Simulation summary

r2SCAN+rVV10 shifted to the HSE06 gap gives SnIn<sub>2</sub>CaCl<sub>6</sub> (R3) a refractive index at long wavelengths of 2.03, an electronic permittivity of 4.11, a refractive index at 589 nm of 2.11, a birefringence at long wavelengths of 0.013, a birefringence at 589 nm of 0.002 and a Abbe number of 16.

r2SCAN shifted to the HSE06 gap predicts that Cu<sub>2</sub>CeSr<sub>2</sub>S<sub>5</sub> (C2/m) has a refractive index at long wavelengths of 2.65, an electronic permittivity of 7.00, a refractive index at 589 nm of 3.07, a birefringence at long wavelengths of 0.391, a birefringence at 589 nm of 0.672 and an onset of direct absorption at 1 per μm of 1.55 eV.

r2SCAN+rVV10 shifted to the HSE06 gap gives Hg2SiTe4 (I-42m) a refractive index at long wavelengths of 3.12, an electronic permittivity of 9.76, a refractive index at 589 nm of 3.80, a birefringence at long wavelengths of 0.050, a birefringence at 589 nm of 0.080 and an onset of direct absorption at 1 per μm of 1.50 eV.

r2SCAN+rVV10 shifted to the HSE06 gap gives LiAl5Se8 (P-42m) a refractive index at long wavelengths of 2.31, an electronic permittivity of 5.35, a refractive index at 589 nm of 2.42, a birefringence at long wavelengths of 0.005, a birefringence at 589 nm of 0.004 and a Abbe number of 17.

r2SCAN+U+rVV10 shifted to the HSE06 gap gives K2AgFeCl6 (P21/c) a refractive index at long wavelengths of 2.00, an electronic permittivity of 4.02, a refractive index at 589 nm of 2.28, a birefringence at long wavelengths of 0.038, a birefringence at 589 nm of 0.057 and an onset of direct absorption at 1 per μm of 2.45 eV.

r2SCAN+rVV10 shifted to the HSE06 gap gives PuCsBr6 (R-3m, No. 166) a refractive index at long wavelengths of 2.21, an electronic permittivity of 4.86, a refractive index at 589 nm of 2.42, a birefringence at long wavelengths of 0.079, a birefringence at 589 nm of 0.673 and an onset of direct absorption at 1 per μm of 1.25 eV.

r2SCAN+U shifted to the HSE06 gap gives CrFeF<sub>6</sub> (R-3) a refractive index at long wavelengths of 1.61, an electronic permittivity of 2.61, a refractive index at 589 nm of 1.65, a birefringence at long wavelengths of 0.015, a birefringence at 589 nm of 0.019 and a Abbe number of 25.

r2SCAN+rVV10 shifted to the HSE06 gap predicts that cerium(IV) molybdate (P-3m1) has a refractive index at long wavelengths of 2.14, an electronic permittivity of 4.57, a refractive index at 589 nm of 2.22, a birefringence at long wavelengths of 0.045, a birefringence at 589 nm of 0.059 and a Abbe number of 17.

r2SCAN+U shifted to the HSE06 gap predicts that NiIn2GeO6 (R3) has a refractive index at long wavelengths of 2.01, an electronic permittivity of 4.03, a refractive index at 589 nm of 2.05, a birefringence at long wavelengths of 0.044, a birefringence at 589 nm of 0.045 and a Abbe number of 30.

r2SCAN shifted to the HSE06 gap predicts that Zn<sub>4</sub>CsSb<sub>3</sub>O<sub>12</sub> (R3) has a refractive index at long wavelengths of 1.90, an electronic permittivity of 3.62, a refractive index at 589 nm of 1.94, a birefringence at long wavelengths of 0.005, a birefringence at 589 nm of 0.005 and a Abbe number of 31.

r2SCAN+rVV10 shifted to the HSE06 gap predicts that ZnRbI<sub>3</sub> (Cmc2<sub>1</sub>) has a refractive index at long wavelengths of 1.94, an electronic permittivity of 3.76, a refractive index at 589 nm of 2.00, a birefringence at long wavelengths of 0.070, a birefringence at 589 nm of 0.084 and a Abbe number of 20.

r2SCAN+rVV10 shifted to the HSE06 gap gives C<sub>5</sub>H<sub>5</sub>BF<sub>4</sub>KNO (Pbcm) a refractive index at long wavelengths of 1.59, an electronic permittivity of 2.51, a refractive index at 589 nm of 1.61, a birefringence at long wavelengths of 0.222, a birefringence at 589 nm of 0.246 and a Abbe number of 30.

r2SCAN+rVV10 shifted to the HSE06 gap predicts that germanium monoxide (Pbcm) has a refractive index at long wavelengths of 2.32, an electronic permittivity of 5.37, a refractive index at 589 nm of 2.43, a birefringence at long wavelengths of 0.183, a birefringence at 589 nm of 0.211 and a Abbe number of 15. In experiments on GeO (amorphous), the refractive index is 1.78.

r2SCAN+U shifted to the HSE06 gap gives UInNa<sub>2</sub>Br<sub>8</sub> (P2/m) a refractive index at long wavelengths of 1.89, an electronic permittivity of 3.56, a refractive index at 589 nm of 1.88, a birefringence at long wavelengths of 0.107, a birefringence at 589 nm of 0.100 and an onset of direct absorption at 1 per μm of 1.29 eV.

r2SCAN+rVV10 shifted to the HSE06 gap predicts that Th(C2O4)2·2H2O (C2/c) has a refractive index at long wavelengths of 1.66, an electronic permittivity of 2.76, a refractive index at 589 nm of 1.68, a birefringence at long wavelengths of 0.166, a birefringence at 589 nm of 0.178 and a Abbe number of 47.

r2SCAN shifted to the HSE06 gap gives LiNaF<sub>2</sub> (R-3m) a refractive index at long wavelengths of 1.35, an electronic permittivity of 1.83, a refractive index at 589 nm of 1.36, a birefringence at long wavelengths of 0.001, a birefringence at 589 nm of 0.001 and a Abbe number of 120.

r2SCAN shifted to the HSE06 gap predicts that UAc<sub>2</sub>As<sub>2</sub>N<sub>2</sub> (C2/m) has a refractive index at long wavelengths of 3.18, an electronic permittivity of 10.1, a refractive index at 589 nm of 3.85, a birefringence at long wavelengths of 0.319, a birefringence at 589 nm of 0.899 and an onset of direct absorption at 1 per μm of 1.66 eV.

r2SCAN shifted to the HSE06 gap gives Ti(CO3)2 (P21/c) a refractive index at long wavelengths of 1.91, an electronic permittivity of 3.64, a refractive index at 589 nm of 1.98, a birefringence at long wavelengths of 0.252, a birefringence at 589 nm of 0.271 and a Abbe number of 17.

r2SCAN+rVV10 shifted to the HSE06 gap gives BiCdBaF (P4/nmm) a refractive index at long wavelengths of 3.14, an electronic permittivity of 9.87, a refractive index at 589 nm of 3.92, a birefringence at long wavelengths of 0.273, a birefringence at 589 nm of 0.684 and an onset of direct absorption at 1 per μm of 1.52 eV.

r2SCAN+rVV10 shifted to the HSE06 gap predicts that Tl<sub>5</sub>RbBr<sub>6</sub> (C2/m) has a refractive index at long wavelengths of 2.09, an electronic permittivity of 4.37, a refractive index at 589 nm of 2.19, a birefringence at long wavelengths of 0.001, a birefringence at 589 nm of 0.001 and a Abbe number of 14.

r2SCAN shifted to the HSE06 gap gives MoZrMgO<sub>6</sub> (P4<sub>2</sub>nm) a refractive index at long wavelengths of 2.32, an electronic permittivity of 5.40, a refractive index at 589 nm of 2.46, a birefringence at long wavelengths of 0.069, a birefringence at 589 nm of 0.061 and a Abbe number of 13.

r2SCAN+rVV10 shifted to the HSE06 gap gives ULa<sub>2</sub>Ba<sub>3</sub>P<sub>6</sub> (C2/m) a refractive index at long wavelengths of 3.35, an electronic permittivity of 11.2, a refractive index at 589 nm of 3.54, a birefringence at long wavelengths of 0.142, a birefringence at 589 nm of 0.467 and an onset of direct absorption at 1 per μm of 1.19 eV.

r2SCAN shifted to the HSE06 gap predicts that Ag2WTe4O12 (C2/c) has a refractive index at long wavelengths of 2.17, an electronic permittivity of 4.70, a refractive index at 589 nm of 2.24, a birefringence at long wavelengths of 0.090, a birefringence at 589 nm of 0.106 and a Abbe number of 21.

r2SCAN shifted to the HSE06 gap gives Pt<sub>4</sub>ZrHf<sub>2</sub>Sb<sub>4</sub> (I-42m) a refractive index at long wavelengths of 3.84, an electronic permittivity of 14.8, a refractive index at 589 nm of 5.14, a birefringence at long wavelengths of 0.060, a birefringence at 589 nm of 0.128 and an onset of direct absorption at 1 per μm of 1.87 eV.

r2SCAN shifted to the HSE06 gap gives IrSrKH<sub>6</sub> (F-43m) a refractive index at long wavelengths of 1.87, an electronic permittivity of 3.48, a refractive index at 589 nm of 1.90, a Abbe number of 32, an onset of direct absorption at 1 per μm of 4.88 eV and a theoretical onset above band gap of 0.30 eV.

r2SCAN+rVV10 shifted to the HSE06 gap predicts that KYGeCl6 (P-31c) has a refractive index at long wavelengths of 1.81, an electronic permittivity of 3.29, a refractive index at 589 nm of 1.86, a birefringence at long wavelengths of 0.048, a birefringence at 589 nm of 0.057 and a Abbe number of 24.

r2SCAN+rVV10 shifted to the HSE06 gap gives K2ErYTe4 (P2/m) a refractive index at long wavelengths of 2.48, an electronic permittivity of 6.17, a refractive index at 589 nm of 2.77, a birefringence at long wavelengths of 0.163, a birefringence at 589 nm of 0.291 and an onset of direct absorption at 1 per μm of 2.94 eV.

r2SCAN shifted to the HSE06 gap with spin–orbit coupling predicts that K<sub>3</sub>ICl<sub>2</sub> (P-3m1) has a refractive index at long wavelengths of 1.63, an electronic permittivity of 2.65, a refractive index at 589 nm of 1.65, a birefringence at long wavelengths of 0.007, a birefringence at 589 nm of 0.007 and a Abbe number of 35.

r2SCAN shifted to the HSE06 gap predicts that Tl<sub>3</sub>KF<sub>6</sub> (I4/m) has a refractive index at long wavelengths of 1.71, an electronic permittivity of 2.91, a refractive index at 589 nm of 1.74, a birefringence at long wavelengths of 0.009, a birefringence at 589 nm of 0.008 and a Abbe number of 30.

r2SCAN shifted to the HSE06 gap predicts that CuSr<sub>2</sub>PoO<sub>6</sub> (I4/m) has a refractive index at long wavelengths of 2.92, an electronic permittivity of 8.52, a refractive index at 589 nm of 2.05, a birefringence at long wavelengths of 0.998, a birefringence at 589 nm of 1.576 and an onset of direct absorption at 1 per μm of 1.32 eV.

r2SCAN shifted to the HSE06 gap gives Rb<sub>3</sub>Y<sub>2</sub>B<sub>3</sub>O<sub>9</sub> (Pna2<sub>1</sub>) a refractive index at long wavelengths of 1.66, an electronic permittivity of 2.77, a refractive index at 589 nm of 1.68, a birefringence at long wavelengths of 0.026, a birefringence at 589 nm of 0.027 and a Abbe number of 58.

r2SCAN shifted to the HSE06 gap predicts that LaCa<sub>2</sub>SbO<sub>6</sub> (P2<sub>1</sub>/c) has a refractive index at long wavelengths of 1.89, an electronic permittivity of 3.56, a refractive index at 589 nm of 1.92, a birefringence at long wavelengths of 0.036, a birefringence at 589 nm of 0.038 and a Abbe number of 45.